At the r2SCAN level, LaCrPuO$_{6}$ (space group #163) shows a hole effective mass in the ab plane of 4.9 mₑ and a hole effective mass along the c axis of 4.0 mₑ.

At the r²SCAN+rVV10 level, C$_{16}$H$_{16}$N$_{2}$O (space group #2) shows a hole effective mass m$_{h}$* at 14° from [001] of 5.6 mₑ, a m$_{h}$* (29° from a*) of 7.5 mₑ and a hole mass 3° off the (010) normal of 28 mₑ.

At the r²SCAN+U level, CoRuAsO$_{6}$ (space group #163) shows a hole effective mass in the ab plane of 3.6 mₑ and a hole effective mass along the c axis of 4.2 mₑ.

According to r2SCAN, Ba3SrRu2O9 (space group P-3m1) has a hole effective mass in the ab plane of 3.0 mₑ and a hole effective mass along the c axis of 6.1 mₑ.

According to r²SCAN+rVV10, C16H6N4O4 (space group P21) has a hole effective mass along [010] of 3.3 mₑ and a hole effective mass along the a axis of 8.6 mₑ.

At the r2SCAN level, NaBiCr$_{2}$O$_{8}$ (space group #119) shows a hole effective mass in the ab plane of 4.5 mₑ and a hole effective mass along the c axis of 9.7 mₑ.

According to r²SCAN+rVV10, C14H13AgF6N5P (space group P-1) has a m$_{h}$* along [101] of 13 mₑ and an effective mass of holes at an angle of 23° to [10−1] of 19 mₑ.

According to r²SCAN+rVV10, C13H8ClNO3 (space group P-1) has a valence-band hole effective mass at an angle of 9° to a of 4.9 mₑ and an effective mass of holes at an angle of 12° to [1−11] of 18 mₑ.

At the r²SCAN+rVV10 level, ordered CdI$_{1.5}$Br$_{0.5}$ (space group #25) shows a hole effective mass along the a axis of 0.51 mₑ, a hole effective mass along the c axis of 5.5 mₑ and a hole effective mass along [010] of 11 mₑ.

At the r²SCAN+rVV10 level, AuInS2 (space group I-42m) shows a hole effective mass in the ab plane of 3.9 mₑ and a hole effective mass along the c axis of 0.41 mₑ.

At the r²SCAN+rVV10 level, C$_{3}$H$_{4}$CuN$_{3}$S (space group #14) shows a hole effective mass along the c axis of 5.1 mₑ and a hole effective mass along [010] of 7.4 mₑ.

According to r²SCAN+U, kieserite-type NiSeO$_{4}$·H$_{2}$O has a m$_{h}$* along [101] of 3.0 mₑ, a hole effective mass along [010] of 3.5 mₑ and an effective mass of holes at an angle of 6° to [10−1] of 26 mₑ.

At the r²SCAN+rVV10 level, C$_{21}$H$_{15}$NS (space group #2) shows a hole mass 17° off the (010) normal of 6.7 mₑ, an effective mass of holes at an angle of 15° to [101] of 18 mₑ and an effective mass of holes at an angle of 26° to [10−1] of 46 mₑ.

At the r²SCAN+rVV10 level, HgInSeBr (space group P3m1) shows a hole effective mass in the ab plane of 3.2 mₑ and a hole effective mass along the c axis of 0.21 mₑ.

At the r2SCAN level, TlNb(AsO$_{4}$)$_{2}$ (space group #164) shows a hole effective mass in the ab plane of 6.1 mₑ and a hole effective mass along the c axis of 6.4 mₑ.

According to r2SCAN, LiSr$_{2}$NH$_{2}$ (space group #62) has a hole effective mass along [010] of 2.8 mₑ and a hole effective mass along the a axis of 10 mₑ.

At the r²SCAN+rVV10 level, C22H18Cr2HgO10 (space group P-1) shows a hole mass 11° off the (010) normal of 26 mₑ and a valence-band hole effective mass at an angle of 3° to a of 31 mₑ.

At the r2SCAN level, MgGaAlO$_{4}$ (space group #91) shows a hole effective mass in the ab plane of 2.3 mₑ and a hole effective mass along the c axis of 5.4 mₑ.

According to r²SCAN+U+rVV10, K2Tl2CrCl6 (space group C2/m) has a hole effective mass at 17° from the normal to the ab plane of 16 mₑ.

At the r2SCAN level, Ba2HgF6 (space group Immm) shows a hole effective mass along the a axis of 2.2 mₑ and a hole effective mass along [010] of 11 mₑ.

At the r²SCAN+rVV10 level, Ba$_{2}$HoPaSb$_{4}$ (space group #10) shows an effective mass of holes at an angle of 9° to [101] of 0.20 mₑ, a hole effective mass along [010] of 0.43 mₑ and an effective mass of holes at an angle of 6° to [10−1] of 1.9 mₑ.

At the r2SCAN level, Pr$_{2}$O$_{2}$Te (praseodymium oxytelluride) (space group #139) shows a hole effective mass in the ab plane of 0.38 mₑ and a hole effective mass along the c axis of 2.6 mₑ.

According to r²SCAN+U, Mn$_{3}$OF$_{5}$ (space group #12) has a hole effective mass along the c axis of 2.3 mₑ, a hole effective mass along [010] of 2.6 mₑ and an effective mass of holes normal to the (100) plane of 26 mₑ.

At the r2SCAN level, AcAlH$_{6}$ (space group #166) shows a hole effective mass in the ab plane of 0.78 mₑ and a hole effective mass along the c axis of 0.99 mₑ.